DFT results

Task: estimate the rev-vdW-DF2 result for SnBr2 (P-3m1).
Answer: cell volume (Z = 1) 102.0 Å³

Task: estimate the r2SCAN result for ZnGeN2 (I-42d).
Answer: cell volume (16 atoms) 181.1 Å³ and volume per atom 11.32 Å³

Task: estimate the r2SCAN result for Cd4Se3Te (P3m1).
Answer: cell volume 243.6 Å³ and number of atoms in the cell 8

Task: estimate the r2SCAN result for Mo2Ta2CN (P-3m1).
Answer: cell volume 78.39 Å³ and number of formula units Z 1